Simulation summary

MnFe2Pd5 (Pbam) by DFT (r2SCAN) => EFG V_zz (Mn) 1.94 ×10²¹ V/m², η of the EFG at Mn 0.49, abs(C_Q) for Mn 15.5 MHz, maximum manganese nuclear quadrupole resonance (NQR) frequency 4.45 MHz, EFG V_zz (Fe) 5.19 ×10²¹ V/m², η of the EFG at Fe 0.31
Co9Nb2La (R-3m, No. 166) by DFT (r2SCAN) => number of electrons in occupied 3d states per Co atom 7.7, occupied Co 3d band center relative to the Fermi level -2.70 eV
Ca3GeSi2O9 (P-1) by r2SCAN shifted to the HSE06 gap => direct-transition absorption onset at α = 1 × 10⁴ cm⁻¹ 6.52 eV, calculated absorption onset energy minus bandgap 0.27 eV, direct-transition absorption onset at α = 10 × 10⁴ cm⁻¹ 7.33 eV, optical absorption coefficient for vertical transitions at a wavelength of 589 nm 0.00 per μm, ideal PCE at 0.5 μm absorber thickness (direct transitions only) 0.0 %
Fe9CeSi4 (I4/mcm, No. 140) by DFT (r2SCAN) => average partial charge on cerium by Bader partitioning 1.55 e, average partial charge on iron by Bader partitioning 0.00 e, average partial charge on silicon by Bader partitioning -0.39 e
ZnPtIrTi (F-43m, No. 216) by DFT (r2SCAN) => interband ε_2 at 0.5 eV 63, interband ε_2 at 0.75 eV 40, interband ε_2 at 1 eV 20, interband ε_2 at 1.25 eV 15, interband ε_2 at 1.5 eV 15, interband ε_2 at 2 eV 21
Y2Ir2Zn (Immm) by PET-MAD-S 1.6 (machine-learned potential) => lowest Γ-point phonon frequency excluding acoustic modes (imaginary reported as negative) 92.37 cm⁻¹
FrAuSe (Cmcm) by hybrid DFT (HSE06) => calculated VBM–CBM gap 2.43 eV
Mg2SnGeP4 (I-4) by DFT (r2SCAN) => explicit (electron-phonon) part of the temperature derivative of the energy gap at room temperature -0.48 meV/K, zero-point vibrational correction to the bandgap without lattice expansion -97 meV, electron-phonon renormalization of the band gap at room temperature (fixed lattice) -191 meV
La2B2C3 (C2/m) by DFT (r2SCAN) => average Bader volume per La atom 21.3 Å³, average Bader volume per B atom 5.1 Å³, average Bader volume per C atom 20.5 Å³
Pnma PtSi(101) on Pnma BiF3(101) by r2SCAN+rVV10 => minimum interfacial distance 1.66 angstrom, interfacial dipole energy -0.48 eV
Na2Y2NpSe6 (C2/m) by r2SCAN+rVV10 => Np–Se nearest-neighbor distance 2.82 angstrom, Y–Se nearest-neighbor distance 2.86 angstrom, Na–Se nearest-neighbor distance 3.00 angstrom
InPtTi4 (C2/m, No. 12) by DFT (r2SCAN) => magnetic moment per atom 0.00 μB per atom
NiV7 (Pm-3, No. 200) by DFT (r2SCAN) => bulk modulus 203 GPa
AlS (P63/mmc) by r2SCAN+D4 => heat of formation -1.01 eV/atom
Cs2RbRhF6 (R-3) by DFT (LDA) => elastic tensor component C44 26.82 GPa, highest phonon frequency at q = 0 for the cell used in the calculation 567.9 cm⁻¹, mixing energy relative to Cs3RhF6 and Rb3RhF6 in the R-3 structure -27.09 meV per atom, Poisson's ratio (Voigt–Reuss–Hill average) 0.421, longitudinal wave speed c_L in a polycrystal 3.389 km s⁻¹, polycrystalline transverse sound velocity 1.249 km s⁻¹
CoMn5 (P4/mmm, No. 123) by DFT (r2SCAN) => EFG V_zz (Co) 1.06 ×10²¹ V/m², η of the EFG at Co 0.00, abs(C_Q) for Co 10.7 MHz, maximum cobalt nuclear quadrupole resonance (NQR) frequency 2.30 MHz
NaF5 (I41/amd, No. 141), 5 GPa by DFT-PBEsol => median optical transition energy 1.421 eV
Sr8Sb5Br (I-4) by r2SCAN+rVV10 => E_hull 7 meV per atom, cohesive energy (E_coh) 3.63 eV/atom, ρ 4.71 g/cm3, DFT+SOC formation energy -1.418 eV/atom
Eu2VSbO7 (Ima2) by DFT (r2SCAN) => maximum ρλ over the transport axes 131 ×10⁻¹⁶ Ω m², current spin polarization 100 %
Ni2Sb3Te (Pm, No. 6) by r2SCAN+rVV10 => volume per atom 21.3 Å³ per atom
NbAlCN (P3m1, No. 156) by r2SCAN+D3(BJ)-ATM => density of states within about 0.4 eV of the Fermi energy 0.458 states/eV per atom
TmFe2Si2 (I4/mmm) by DFT (r2SCAN) => lightness in the CIE L*a*b* color space 74, a* -1, b* value 7, chroma in the CIE L*a*b* colour space 7
2H-molybdenum disulphide (P63/mmc, No. 194), Sn atom occupying a Mo lattice site (Sn_Mo), in the growth regime where the defect forms most readily by r2SCAN+rVV10 with HSE06 band edges => E_f(q = +1, E_F = E_VBM) 3.92 eV, E_f(q = 0, E_F = E_VBM) 3.90 eV, E_f(q = -1, E_F = E_VBM) 4.30 eV, E_f(q = -2, E_F = E_VBM) 5.24 eV
SrSi6N8 (Imm2, No. 44) by DFT (r2SCAN) => ρ 3.47 g/cm3, ΔE vs. competing phases -4 meV per atom, cohesive energy (E_coh) 5.84 eV/atom
Zn2Au3Sr (P6/mmm, No. 191) by DFT (r2SCAN) => interband ε_2 at 3 eV 5.6, interband ε_2 at 5 eV 4.6
CrAgSrF6 (P21/c, No. 14) by r2SCAN+U => E_hull 0.0 meV per atom, ρ 4.75 g/cm3
UCdTl2S4 (P2/m, No. 10) by r2SCAN+rVV10 => magnetic moment per atom 0.25 μB per atom
(2 0 -1)-oriented Zr5RbS8 surface (C2/m, No. 12) by the study of adsorption in HSE06+D4 (starting from r2SCAN's structures) => hydrogen adsorption energy E_ads at the HSE06-D4 level 0.18 eV
ZnLuPTe (R-3m, No. 166) by r2SCAN+D3(BJ) => volume per atom 24.1 Å³ per atom
Ru2BaO5 (P-6m2, No. 187) by DFT (r2SCAN) => volume per atom 12.7 Å³ per atom
AuAgPd2 (P2/m, No. 10) by EAM (force field) => bulk modulus 165 GPa
Ni2LaPN (Cmcm, No. 63) by PBEsol+DMFT => largest paramagnetic-state d-shell local moment at long times 0.104 μB, maximum equal-time d-shell moment 1.062 μB, ratio of the quasiparticle effective mass to the band mass 1.373